DFT results

1. YNbRu2 (P4/mmm): DFT (r2SCAN) conventional cell volume (4 atoms) 70.52 Å³, volume per atom 17.63 Å³
2. Pd2AuTe6 (P-31m): r2SCAN+rVV10 conventional cell volume (Z = 1) 223.9 Å³
3. VSi (P2_13): DFT (r2SCAN) cell volume 104.6 Å³, number of atoms in the cell 8, volume per atom 13.07 Å³
4. BaSrSc4O8 (F-43m): DFT (PBEsol) cell volume 806.5 Å³, number of formula units Z 4
5. RhCu5 (R32): r2SCAN+SOC cell volume V (hexagonal axes, Z = 3) 215.4 Å³
6. Ta2Co3Ge (P6_3/mmc): DFT (r2SCAN) conventional cell volume (Z = 2) 155.3 Å³
7. B11 TiCu: DFT (PBE) unit-cell volume 57.95 Å³, number of formula units Z 2, volume per atom 14.49 Å³
8. TlBiO3 (Pcca): r2SCAN+rVV10 cell volume V 324.6 Å³, number of atoms in the cell 20
9. GeSiO4 (C2): DFT (r2SCAN) volume of the unit cell 468.7 Å³, number of formula units Z 6
10. K2MnBr5 (I4mm): r2SCAN+rVV10 unit-cell volume 525.3 Å³, number of formula units Z 2
11. InGa3O6 (C2/c): DFT (r2SCAN) unit-cell volume 454.4 Å³, number of atoms in the cell 40
12. HfNb3Mo2N6 (P3m1): PET-OMAD-S (machine-learned potential) volume of the conventional unit cell (12 atoms) 124.3 Å³